First-principles data

film of Zn(0001) on SrMoO4(112) / r2SCAN+rVV10 with HSE06 band edges / n-type barrier height 1.09 eV
CoGa3 on 6H-SiC(0001) / r2SCAN with HSE06 band edges (remark: this method failed its lab check) / n-type barrier height 0.77 eV / p-type barrier height 2.14 eV
Ni3Ge/AlGaN2(10-10) interface / r2SCAN with HSE06 band edges (remark: this method failed its lab check) / n-type barrier height 1.80 eV / p-type barrier height 2.39 eV
Cd/Si(110) interface / r2SCAN with HSE06 band edges / n-type barrier height 0.695 eV / p-type barrier height 0.424 eV [observed: Cd on Si: Schottky barrier for electrons = 0.78 eV (n-type Si, electrochemically deposited polycrystalline metal, I-V)]
VN on InGaAs2(001) / r2SCAN with HSE06 band edges (remark: this method failed a lab check: a barrier's change between two contacts on one III–V crystal; this method failed a lab check: a barrier's change between two nitrides or other such compounds on Si or Ge) / n-type barrier height -0.01 eV / p-type barrier height 0.53 eV
Ti/InAs(110) interface / r2SCAN with HSE06 band edges (remark: this method failed a lab check: a barrier's change between two contacts on one III–V crystal; this method failed a lab check: a barrier's change between two nitrides or other such compounds on Si or Ge) / n-type barrier height -0.48 eV / p-type barrier height 0.73 eV
Cmc21 WP2(021) contact to P42/m La2Pd2O5(111) / r2SCAN+rVV10 with HSE06 band edges (remark: this method failed a lab check: a barrier's change between two metals on one substrate) / n-type barrier height 1.91 eV / p-type barrier height 0.95 eV
S in place of Si at the interface of NiSi2(110) on Si(110), 1.59×10¹⁴ per cm² / DFT-r2SCAN (remark: an idealized interface; this method failed its lab check) / Schottky barrier height for electrons 0.24 eV / barrier height for hole injection from the contact 0.54 eV
C2/m NbSb2(001) on I-42d CdSnP2(110) / r2SCAN+rVV10 with HSE06 band edges (remark: this method failed a lab check: a barrier's change between two metals on one substrate) / n-type barrier height 0.668 eV / p-type barrier height 0.531 eV
Ti2CCl2/1L MoTe2 junction / r2SCAN+rVV10 with HSE06 band edges (remark: this method failed a lab check: a barrier's change between two contacts, against spectra) / n-type barrier height 0.845 eV / p-type barrier height 0.531 eV
TiNi2Ga/SiGe(110) interface / r2SCAN with HSE06 band edges (remark: this method failed its lab check) / n-type barrier height 0.35 eV / p-type barrier height 0.68 eV
film of Mo(110) on NaF(110) / r2SCAN+rVV10 with HSE06 band edges / n-type barrier height 2.44 eV
1T-TaSe2/1L α-In2Se3 (octahedral In down) junction / r2SCAN+rVV10 with HSE06 band edges (remark: this method failed a lab check: a barrier's change between two contacts, against spectra) / n-type barrier height -0.115 eV / p-type barrier height 1.653 eV
film of Ta(110) on BeO(10−10) / r2SCAN+rVV10 with HSE06 band edges / n-type barrier height 4.84 eV
Ti/Ge(110) interface / r2SCAN with HSE06 band edges / n-type barrier height 0.53 eV / p-type barrier height 0.13 eV [observed: Ti on Ge: Schottky barrier for electrons = 0.56 eV (n-type)]
I41/amd MoB(001) contact to F-43m GaSb(100) / r2SCAN+rVV10 with HSE06 band edges (remark: this method failed a lab check: a barrier's change between two metals on one substrate) / n-type barrier height 0.659 eV / p-type barrier height -0.0447 eV
P63/mmc Mg(10-10) on Pca21 ZrO2(100) / r2SCAN+rVV10 with HSE06 band edges (remark: this method failed a lab check: a barrier's change between two metals on one substrate) / n-type barrier height 0.801 eV / p-type barrier height 4.70 eV [observed: Mg on ZrO2: Schottky barrier for electrons = 2.6 eV (ALD film on (100) Si, internal photoemission)]
InAlAs2–a-ScO1.29N0.14 interface / r2SCAN with hybrid band edges (remark: a learned potential made the glass; this method failed its lab check) / conduction band offset (ScO1.29N0.14 relative to InAlAs2) 1.767 eV / valence band offset (InAlAs2 relative to ScO1.29N0.14) 1.927 eV
Pm-3m ZrRh3(100) on P4/nmm SnO(001) / r2SCAN+rVV10 with HSE06 band edges (remark: this method failed a lab check: a barrier's change between two metals on one substrate) / n-type barrier height 0.04 eV / p-type barrier height 0.20 eV
RhSb/ZnO(10-10) interface / r2SCAN with HSE06 band edges (remark: this method failed its lab check) / n-type barrier height 0.05 eV / p-type barrier height 2.45 eV
Fm-3m Co2MnSi(110) on Pnma SrZrO3(001) / r2SCAN+rVV10 with HSE06 band edges (remark: this method failed a lab check: a barrier's change between two metals on one substrate) / n-type barrier height 1.47 eV / p-type barrier height 3.84 eV
film of Cu3Au(111) on NaTaO3(120) / r2SCAN+rVV10 with HSE06 band edges / n-type barrier height 0.25 eV
Co(0001) on In2O3(110) (bixbyite structure) / r2SCAN+rVV10 with HSE06 band edges / n-type barrier height -0.260 eV
P63mc MoN(10-10) contact to I4/mmm Ba2SnO4(001) / r2SCAN+rVV10 with HSE06 band edges (remark: this method failed a lab check: a barrier's change between two metals on one substrate) / n-type barrier height 0.776 eV / p-type barrier height 3.65 eV